DFT results

* CaTiO3 (Pnma): LDA unit cell volume 214.8 Å³, number of formula units Z 4
* B1 NaBr: PBEsol+D3(BJ) unit cell volume (Z = 4) 197.4 Å³, volume per atom 24.68 Å³